compound	symmetry	method	result
hexagonal RhAuS2	P6_3/mmc	r²SCAN	volume of the unit cell 151.8 Å³; number of atoms in the cell 8; volume per atom 18.97 Å³
tetragonal Sn7Pt4Mg	I-42m	PBEsol	unit cell volume 524.6 Å³; number of atoms in the cell 24
monoclinic InAl2AsBi2	Cm	PBE	conventional cell volume 383.1 Å³; number of formula units Z 2
ZrNbCN	R3m	PET-OMat-S (machine-learned potential)	volume of the unit cell (hexagonal axes, Z = 3) 142.5 Å³
orthorhombic HgCd2S2Te	Imm2	HSE06	unit cell volume 342.6 Å³; number of atoms in the cell 12
CuGa3(NO2)4(NO3)16	C2	r2SCAN+rVV10	unit cell volume (Z = 2) 1944 Å³
α-cristobalite SiO2	P4_12_12	Tersoff (force field)	cell volume (12 atoms) 183.7 Å³; volume per atom 15.31 Å³
orthorhombic V2Ta2N3	Fmmm	PBEsol	unit-cell volume (Z = 4) 295.7 Å³; volume per atom 10.56 Å³
Al3GaAs4	P-43m	GFN1-xTB (tight binding)	cell volume V 177.8 Å³; number of formula units Z 1; volume per atom 22.22 Å³
cubic Ir2Bi2O7	Fd-3m	r²SCAN	unit-cell volume 1104 Å³; number of atoms in the cell 88
monoclinic Al2InP3	C2/m	r²SCAN	unit cell volume (Z = 4) 540.4 Å³; volume per atom 22.52 Å³
monoclinic Hg3Cd3Se2S4	Cm	r2SCAN+rVV10	unit cell volume 633.8 Å³; number of formula units Z 2; volume per atom 26.41 Å³
C	Fmmm	LDA	unit cell volume (8 atoms) 69.46 Å³; volume per atom 8.682 Å³
orthorhombic Zn3MgO4	Amm2	rigid-ion Morse (force field)	cell volume 196.1 Å³; number of atoms in the cell 16; volume per atom 12.26 Å³
orthorhombic HfGeAs2	Pmmn	r2SCAN+rVV10	unit cell volume (16 atoms) 299.2 Å³
tetragonal CuPt4Co3	P4/mmm	r²SCAN	volume of the conventional unit cell (Z = 1) 107.0 Å³
B2 AlNi	-	r2SCAN+rVV10	unit cell volume 23.33 Å³; number of atoms in the cell 2
trigonal In8TaS	P-3m1	r2SCAN+rVV10	unit cell volume 484.4 Å³; number of formula units Z 2
orthorhombic Pb2Cd2SSe2Te	Amm2	HSE06	conventional cell volume (16 atoms) 554.3 Å³
TaMo3SeS5Te2	Cm	r2SCAN+D3(BJ)	volume of the unit cell (Z = 2) 490.3 Å³; volume per atom 20.43 Å³
monoclinic Sn3RhLa3	C2/m	r²SCAN	cell volume V (Z = 4) 803.6 Å³; volume per atom 28.70 Å³
orthorhombic CoNbZrLi	Pmm2	LDA	unit cell volume (Z = 2) 118.9 Å³; volume per atom 14.86 Å³
rhombohedral YNa2CsCl6	R3	r2SCAN+D3(BJ)-ATM	cell volume (hexagonal axes) 867.5 Å³; number of formula units Z 3; volume per atom 28.92 Å³
Li8GeO3N2	C2	r²SCAN	volume of the conventional unit cell 250.9 Å³; number of atoms in the cell 28
TaWN2	P-6	LDA	volume of the conventional unit cell 130.8 Å³; number of atoms in the cell 12
cubic FeTiSr2O6	Fm-3m	PET-OMat-S (machine-learned potential)	unit cell volume (40 atoms) 486.1 Å³
monoclinic PbSrTl2I6	C2/m	r²SCAN	volume of the unit cell (20 atoms) 861.4 Å³; volume per atom 43.07 Å³
Hf3NiZn2Al3	P-62m	r²SCAN	unit cell volume 146.4 Å³; number of formula units Z 1
GaAlNP	P3m1	PBEsol	unit cell volume (Z = 1) 61.72 Å³
trigonal Cd8S3Te5	P3m1	Stillinger-Weber (force field)	conventional cell volume 485.1 Å³; number of formula units Z 1; volume per atom 30.32 Å³
NbRuMo4	Cmmm	SevenNet-0 (machine-learned potential)	volume of the conventional unit cell 191.2 Å³; number of formula units Z 2; volume per atom 15.93 Å³
Ca6Sc2O	Fm-3m	r²SCAN	unit cell volume (Z = 4) 1125 Å³; volume per atom 31.24 Å³